We ran r2SCAN on Sc$_2$Re$_3$Al (P6$_3$/mmc) and found that its mean Bader basin volume V$_{Bader}$ of Sc is 10.9 Å³, its mean Bader basin volume V$_{Bader}$ of Re is 24.2 Å³ and its mean Bader basin volume V$_{Bader}$ of Al is 7.8 Å³.

When rhombohedral ULi7Se6 (R3) is calculated with r2SCAN, the mean Bader basin volume V$_{Bader}$ of Li is 3.9 Å³, the mean Bader basin volume V$_{Bader}$ of U is 19.5 Å³ and the mean Bader basin volume V$_{Bader}$ of Se is 42.0 Å³.

We ran r2SCAN on La2As4O9 (P-1) and found that its mean Bader basin volume V$_{Bader}$ of La is 18.1 Å³, its mean Bader basin volume V$_{Bader}$ of As is 19.5 Å³ and its mean Bader basin volume V$_{Bader}$ of O is 14.8 Å³.

When Cr$_2$MoF$_8$ (C2/m) is calculated with r2SCAN+U, the mean Bader basin volume V$_{Bader}$ of Cr is 8.8 Å³, the mean Bader basin volume V$_{Bader}$ of Mo is 13.0 Å³ and the mean Bader basin volume V$_{Bader}$ of F is 13.6 Å³.

When Ru7IrO16 (Immm) is calculated with r2SCAN, the mean Bader basin volume V$_{Bader}$ of Ru is 10.7 Å³, the mean Bader basin volume V$_{Bader}$ of Ir is 11.8 Å³ and the mean Bader basin volume V$_{Bader}$ of O is 10.3 Å³.

We ran r2SCAN+rVV10 on NiPTe (Pbcn) and found that its mean Bader basin volume V$_{Bader}$ of Ni is 13.4 Å³, its mean Bader basin volume V$_{Bader}$ of P is 17.0 Å³ and its mean Bader basin volume V$_{Bader}$ of Te is 26.1 Å³.

When Lu2Co3Si5 (C2/c) is calculated with r2SCAN, the mean Bader basin volume V$_{Bader}$ of Lu is 13.3 Å³, the mean Bader basin volume V$_{Bader}$ of Co is 13.8 Å³ and the mean Bader basin volume V$_{Bader}$ of Si is 14.5 Å³.

When Nb$_2$Rh$_4$Zn$_3$ (C2/m) is calculated with r2SCAN, the mean Bader basin volume V$_{Bader}$ of Nb is 12.8 Å³, the mean Bader basin volume V$_{Bader}$ of Rh is 17.1 Å³ and the mean Bader basin volume V$_{Bader}$ of Zn is 12.1 Å³.

We ran r2SCAN on CaNi$_2$Si (Pmmn) and found that its mean Bader basin volume V$_{Bader}$ of Ca is 14.4 Å³, its mean Bader basin volume V$_{Bader}$ of Ni is 17.2 Å³ and its mean Bader basin volume V$_{Bader}$ of Si is 18.4 Å³.

When Ba$_6$Rh$_2$Pt (P$\bar{3}$1m) is calculated with r2SCAN, the mean Bader basin volume V$_{Bader}$ of Ba is 38.9 Å³, the mean Bader basin volume V$_{Bader}$ of Rh is 43.2 Å³ and the mean Bader basin volume V$_{Bader}$ of Pt is 47.6 Å³.

We ran r2SCAN+rVV10 on Bi$_2$CrSe$_4$ (C2/m) and found that its mean Bader basin volume V$_{Bader}$ of Bi is 24.4 Å³, its mean Bader basin volume V$_{Bader}$ of Cr is 12.4 Å³ and its mean Bader basin volume V$_{Bader}$ of Se is 29.9 Å³.

When CuNi5Te8 (F-43m) is calculated with r2SCAN, the mean Bader basin volume V$_{Bader}$ of Cu is 16.6 Å³, the mean Bader basin volume V$_{Bader}$ of Ni is 13.2 Å³ and the mean Bader basin volume V$_{Bader}$ of Te is 28.3 Å³.

When magnesium aluminate (Pnma) is calculated with r2SCAN, the mean Bader basin volume V$_{Bader}$ of Mg is 4.8 Å³, the mean Bader basin volume V$_{Bader}$ of Al is 3.3 Å³ and the mean Bader basin volume V$_{Bader}$ of O is 13.9 Å³.

When Pb$_2$OsO$_5$(OH) (Cm) is calculated with r2SCAN, the mean Bader basin volume V$_{Bader}$ of Pb is 21.2 Å³, the mean Bader basin volume V$_{Bader}$ of Os is 9.8 Å³, the mean Bader basin volume V$_{Bader}$ of O is 13.9 Å³ and the mean Bader basin volume V$_{Bader}$ of H is 2.0 Å³.

We ran r2SCAN on Pb$_4$P$_6$N$_{12}$S (I$\bar{4}$3m) and found that its mean Bader basin volume V$_{Bader}$ of Pb is 24.1 Å³, its mean Bader basin volume V$_{Bader}$ of P is 3.5 Å³, its mean Bader basin volume V$_{Bader}$ of N is 16.3 Å³ and its mean Bader basin volume V$_{Bader}$ of S is 36.0 Å³.

We ran r2SCAN+rVV10 on Rb$_3$Bi$_2$Br$_3$Cl$_6$ (P321) and found that its mean Bader basin volume V$_{Bader}$ of Rb is 32.1 Å³, its mean Bader basin volume V$_{Bader}$ of Bi is 20.4 Å³, its mean Bader basin volume V$_{Bader}$ of Br is 40.6 Å³ and its mean Bader basin volume V$_{Bader}$ of Cl is 37.0 Å³.

When Ba2SrRhO6 (Fm-3m) is calculated with r2SCAN, the mean Bader basin volume V$_{Bader}$ of Ba is 24.2 Å³, the mean Bader basin volume V$_{Bader}$ of Sr is 14.6 Å³, the mean Bader basin volume V$_{Bader}$ of Rh is 9.3 Å³ and the mean Bader basin volume V$_{Bader}$ of O is 14.0 Å³.

We ran r2SCAN on LaHf2Fe9 (R-3m) and found that its mean Bader basin volume V$_{Bader}$ of La is 19.5 Å³, its mean Bader basin volume V$_{Bader}$ of Hf is 14.8 Å³ and its mean Bader basin volume V$_{Bader}$ of Fe is 14.4 Å³.

When Nb5VIr2 (P-4m2) is calculated with r2SCAN, the mean Bader basin volume V$_{Bader}$ of Nb is 14.6 Å³, the mean Bader basin volume V$_{Bader}$ of V is 11.5 Å³ and the mean Bader basin volume V$_{Bader}$ of Ir is 23.7 Å³.

When ZnGa$_2$Te$_2$S$_2$ (C2) is calculated with r2SCAN+rVV10, the mean Bader basin volume V$_{Bader}$ of Zn is 15.3 Å³, the mean Bader basin volume V$_{Bader}$ of Ga is 15.1 Å³, the mean Bader basin volume V$_{Bader}$ of Te is 37.5 Å³ and the mean Bader basin volume V$_{Bader}$ of S is 28.8 Å³.

When Ca$_4$Rh$_8$P$_7$ (P2$_1$/m) is calculated with r2SCAN, the mean Bader basin volume V$_{Bader}$ of Ca is 12.7 Å³, the mean Bader basin volume V$_{Bader}$ of Rh is 18.2 Å³ and the mean Bader basin volume V$_{Bader}$ of P is 17.5 Å³.

We ran r2SCAN on Ca$_2$Ga$_2$Ge (C2/m) and found that its mean Bader basin volume V$_{Bader}$ of Ca is 15.2 Å³, its mean Bader basin volume V$_{Bader}$ of Ga is 28.3 Å³ and its mean Bader basin volume V$_{Bader}$ of Ge is 27.8 Å³.

We ran r2SCAN on HoCoGe (Pnma) and found that its mean Bader basin volume V$_{Bader}$ of Ho is 15.8 Å³, its mean Bader basin volume V$_{Bader}$ of Co is 15.5 Å³ and its mean Bader basin volume V$_{Bader}$ of Ge is 20.7 Å³.

When MgCrSnCl$_6$ (Cc) is calculated with r2SCAN+U+rVV10, the mean Bader basin volume V$_{Bader}$ of Mg is 5.5 Å³, the mean Bader basin volume V$_{Bader}$ of Cr is 11.5 Å³, the mean Bader basin volume V$_{Bader}$ of Sn is 22.9 Å³ and the mean Bader basin volume V$_{Bader}$ of Cl is 30.1 Å³.

We ran r2SCAN on Ca$_2$Sc$_4$As$_3$O$_2$ (I4/mmm) and found that its mean Bader basin volume V$_{Bader}$ of Ca is 14.2 Å³, its mean Bader basin volume V$_{Bader}$ of Sc is 11.1 Å³, its mean Bader basin volume V$_{Bader}$ of As is 35.6 Å³ and its mean Bader basin volume V$_{Bader}$ of O is 13.6 Å³.

We ran r2SCAN on V4FeRu (P4/mmm) and found that its mean Bader basin volume V$_{Bader}$ of V is 11.3 Å³, its mean Bader basin volume V$_{Bader}$ of Fe is 14.8 Å³ and its mean Bader basin volume V$_{Bader}$ of Ru is 18.1 Å³.

We ran r2SCAN on Ca$_2$Ni$_5$Zn$_{12}$ (R$\bar{3}$m) and found that its mean Bader basin volume V$_{Bader}$ of Ca is 13.6 Å³, its mean Bader basin volume V$_{Bader}$ of Ni is 13.4 Å³ and its mean Bader basin volume V$_{Bader}$ of Zn is 15.3 Å³.

We ran r2SCAN on Ti$_4$Pd$_2$Zn (R$\bar{3}$m) and found that its mean Bader basin volume V$_{Bader}$ of Ti is 12.9 Å³, its mean Bader basin volume V$_{Bader}$ of Pd is 21.4 Å³ and its mean Bader basin volume V$_{Bader}$ of Zn is 14.6 Å³.

We ran r2SCAN on ScRuGa5 (P4/mmm) and found that its mean Bader basin volume V$_{Bader}$ of Sc is 11.3 Å³, its mean Bader basin volume V$_{Bader}$ of Ru is 19.3 Å³ and its mean Bader basin volume V$_{Bader}$ of Ga is 17.5 Å³.

When La4RuAg (C2/c) is calculated with r2SCAN, the mean Bader basin volume V$_{Bader}$ of La is 31.0 Å³, the mean Bader basin volume V$_{Bader}$ of Ru is 34.3 Å³ and the mean Bader basin volume V$_{Bader}$ of Ag is 39.2 Å³.

We ran r2SCAN+U on Ca$_2$MoO$_4$F (C2/m) and found that its mean Bader basin volume V$_{Bader}$ of Ca is 11.0 Å³, its mean Bader basin volume V$_{Bader}$ of Mo is 9.7 Å³, its mean Bader basin volume V$_{Bader}$ of O is 12.8 Å³ and its mean Bader basin volume V$_{Bader}$ of F is 12.3 Å³.

We ran r2SCAN on EuPtSn (Pnma) and found that its mean Bader basin volume V$_{Bader}$ of Eu is 19.6 Å³, its mean Bader basin volume V$_{Bader}$ of Pt is 27.8 Å³ and its mean Bader basin volume V$_{Bader}$ of Sn is 22.6 Å³.